Computed values

With LDA, we obtain for ordered ScTe0.5S0.5 [P6_3/mmc] (-1.2% biaxial strain in the (0001) plane) an average volume per atom of 19.3 Å3/atom. With HSE06, we obtain for cobalt disulfide (CoS2) [Pnnm] a computed band gap in one spin channel of 2.99 eV. With r²SCAN, we obtain for amorphous Co63Zr14Y12Fe11 (remark: a learned potential made the glass) a specific heat capacity in the harmonic approximation at 100 K of 0.236 J g⁻¹ K⁻¹, a specific heat capacity in the harmonic approximation at 150 K of 0.298 J g⁻¹ K⁻¹, a specific heat capacity in the harmonic approximation at 200 K of 0.328 J g⁻¹ K⁻¹, a specific heat capacity in the harmonic approximation at 250 K of 0.343 J g⁻¹ K⁻¹, a specific heat capacity in the harmonic approximation at 300 K of 0.352 J g⁻¹ K⁻¹ and a specific heat capacity in the harmonic approximation at 400 K of 0.361 J g⁻¹ K⁻¹. With r²SCAN+rVV10, we obtain for MgSbS2Cl [C2/m] a band-gap shift per unit pressure of 28.2 meV/GPa, a computed band-gap deformation potential dE_g/d ln V of -1.05 eV, a computed hydrostatic deformation potential of the lowest direct gap (dE/d ln V) of -1.52 eV and a bulk modulus −V(∂P/∂V) of 37.3 GPa.